Computed values

| Formula | Symmetry | System | Method | Result |
|---|---|---|---|---|
| Mn3Nb(PO4)6 | R3 | - | r²SCAN | energy above hull (E_hull) 43 meV atom⁻¹; E_coh per atom 5.31 eV per atom; density of states at the Fermi energy 0.39 per eV per atom; band-structure Sommerfeld coefficient γ_band 31.3 mJ/(mol K²); density ρ 3.26 g cm⁻³ |
| VHfS3Te | P3m1, trigonal | -3% isotropic strain within the (0001) plane | PBEsol+DMFT | Sommerfeld coefficient 24.318 mJ/(mol K²) |